Calculated properties

SnGeO₄ (P4̄2₁m, no. 113) was studied in PBEsol, where its unit cell volume equals 129.2 Å³ and its number of formula units Z equals 2.

Within r2SCAN, Zr₂W₂C₃ (R3̄m, no. 166) is found to have a unit-cell volume (hexagonal axes) of 266.0 Å³ and a number of formula units Z of 3.

Within r2SCAN, Pt₂NiGe (I4/mcm, no. 140) is found to have a cell volume of 223.0 Å³ and a number of formula units Z of 4.

NbFe₂In (Fm3̄m, no. 225) was studied in r2SCAN, where its unit cell volume (Z = 4) equals 225.7 Å³.

Within r2SCAN+rVV10, cesium nonachlorodibismuthate (Cs₃Bi₂Cl₉) (P3̄m1, no. 164) is found to have a volume of the unit cell of 462.1 Å³, a number of formula units Z of 1 and a volume per atom of 33.01 Å³.

Cd₃In₂GaSb₃S₃ (Cm, no. 8) was studied in optPBE-vdW, where its unit cell volume (Z = 2) equals 734.4 Å³.

Within r2SCAN, Sc2ZrS5 (C2/m) is found to have a unit cell volume of 361.4 Å³ and a number of formula units Z of 2.

Within PET-MAD-S 1.6+D3(BJ) (machine-learned potential), NaLiSb₂F₁₂ (R3̄m, no. 166) is found to have a volume of the unit cell (hexagonal axes) of 773.6 Å³ and a number of formula units Z of 3.

MgCd₂ZnO₄ (Cmmm, no. 65) was studied in BLYP+D3, where its cell volume equals 199.5 Å³ and its number of atoms in the cell equals 16.

chalcopyrite CdGeAs2 (I-42d) was studied in r2SCAN, where its conventional cell volume (16 atoms) equals 404.2 Å³ and its volume per atom equals 25.26 Å³.

Within LDA, TiSn₂S₆ (P3̄1m, no. 162) is found to have a unit-cell volume (Z = 1) of 183.2 Å³.

Within SevenNet-0 (machine-learned potential), Ta₃NbV₄Al₄ (Pmm2, no. 25) (remark: doubtful: it relaxed to a cell whose proportions differ from the given one's by over 8%) is found to have a conventional cell volume of 188.2 Å³ and a number of formula units Z of 1.

LaCuHf₂N₄ (Cmcm, no. 63) was studied in PET-OMAD-S (machine-learned potential), where its unit cell volume equals 398.4 Å³ and its number of formula units Z equals 4.

ruthenium monoboride (RuB) (P6₃/mmc, no. 194) was studied in HSE06, where its unit cell volume (Z = 2) equals 39.62 Å³.

Within r2SCAN, BaSr₃Nb₂Mo₂O₁₂ (R32, no. 155) is found to have a unit cell volume (hexagonal axes) of 793.2 Å³ and a number of formula units Z of 3.

Within r2SCAN, AcGeF₇ (P2₁/m, no. 11) is found to have a unit cell volume of 273.8 Å³ and a number of atoms in the cell of 18.

Within r2SCAN, Pb₂CdSnSe₄ (R3m, no. 160) is found to have a volume of the unit cell (hexagonal axes, 24 atoms) of 653.6 Å³ and a volume per atom of 27.23 Å³.

FeCoB₂ (Amm2, no. 38) was studied in PET-OMat-S (machine-learned potential), where its unit cell volume (8 atoms) equals 62.85 Å³ and its volume per atom equals 7.856 Å³.

Within r2SCAN+D4, CuGaCl₄ (P4̄2c, no. 112) is found to have a cell volume V of 287.8 Å³ and a number of formula units Z of 2.

In₃Al₃P₂Sb₄ (P3m1, no. 156) was studied in PET-OMAD-S (machine-learned potential), where its unit cell volume equals 343.5 Å³ and its number of formula units Z equals 1.

Within r2SCAN+rVV10, Cu₃Sn₄I (C2/m, no. 12) is found to have a cell volume of 359.5 Å³ and a number of atoms in the cell of 16.

TaWSe₃S (Pm, no. 6) was studied in r2SCAN+D3(BJ), where its unit cell volume equals 122.9 Å³ and its number of formula units Z equals 1.

Within r2SCAN, AuSnO₄ (Cmmm, no. 65) is found to have a unit cell volume of 144.0 Å³ and a number of formula units Z of 2.

Within r2SCAN+rVV10, Ba2VO3H (Immm) is found to have a volume of the conventional unit cell (Z = 2) of 206.2 Å³ and a volume per atom of 14.73 Å³.

Within vdW-DF2, Mg₃Pd₂Cu (P4/mmm, no. 123) is found to have a unit cell volume (6 atoms) of 101.4 Å³ and a volume per atom of 16.90 Å³.

Ca2FeO3Br (P4/nmm) was studied in r2SCAN+U+rVV10, where its volume of the unit cell (14 atoms) equals 215.5 Å³ and its volume per atom equals 15.39 Å³.

Zn₅CN₂ (P4̄m2, no. 115) was studied in r2SCAN+rVV10, where its volume of the unit cell (Z = 10) equals 1090 Å³.

Within HSE06, LiCa₃Cu₁₂O₁₆ (Fm3̄, no. 202) is found to have a unit cell volume (128 atoms) of 1343 Å³.

Dy2Tc2O7 (Fd-3m) was studied in r2SCAN, where its cell volume V (88 atoms) equals 1065 Å³ and its volume per atom equals 12.10 Å³.

Sc₂HfInC (P4/mmm, no. 123) was studied in SCAN+rVV10, where its conventional cell volume (Z = 1) equals 90.72 Å³ and its volume per atom equals 18.14 Å³.

Within r2SCAN, KLaPbF6 (P3) is found to have a unit cell volume (Z = 1) of 139.8 Å³ and a volume per atom of 15.53 Å³.

TaNb₂Mo₈ (C2/m, no. 12) was studied in SevenNet-l3i5 (machine-learned potential), where its cell volume equals 361.8 Å³ and its number of atoms in the cell equals 22.